Task: estimate the r²SCAN+U result for Bi4Fe8O19 (space group P2/m).
Answer: calculated least direct gap 0.44 eV